According to r2SCAN, TiPt3Ag2 (space group Cmmm, No. 65) has a volume of the conventional unit cell (Z = 2) of 188.9 Å³.
At the r2SCAN+rVV10 level, In2Se2S (space group R3m, No. 160) shows a volume of the conventional unit cell (hexagonal axes, Z = 3) of 394.2 Å³.
According to PBEsol, TaTiWMo (space group F-43m) has a volume of the conventional unit cell of 255.2 Å³ and a number of formula units Z of 4.
At the r2SCAN+rVV10 level, Ge (space group R-3m, No. 166) shows a volume of the conventional unit cell (hexagonal axes, 12 atoms) of 274.4 Å³ and a volume per atom of 22.87 Å³.
According to r2SCAN, Pt5GaP (space group P4/mmm) has a volume of the conventional unit cell (Z = 1) of 105.5 Å³.
According to PBE, Mn2Fe4HgGe (space group R-3m, No. 166) (remark: not the ground state) has a volume of the conventional unit cell (hexagonal axes) of 310.5 Å³ and a number of atoms in the cell of 24.
According to r2SCAN, Ba2LaCu2NbO8 (space group P4/mmm, No. 123) has a volume of the conventional unit cell of 190.0 Å³ and a number of formula units Z of 1.
At the r2SCAN level, La2HfO5 (space group C2/c) shows a volume of the conventional unit cell (Z = 4) of 487.1 Å³.